formula, space group, theory, result
Sc4Hf4Bi3As, I4mm, PET-OMAD-S (machine-learned potential), GH 31.31 GPa; E_VRH 83.80 GPa; largest normal-mode wavenumber at the simulation cell's Brillouin-zone center 219.8 1/cm; excess enthalpy over a mechanical mixture of P4/nmm ScHfBi and P4/nmm ScHfAs 26.31 meV per atom; Voigt-Reuss-Hill Poisson ratio ν_VRH 0.338; longitudinal sound speed in the polycrystalline material 3.604 km s⁻¹
BaAg2Te2, P-1, r2SCAN+rVV10, formation energy -0.87 eV per atom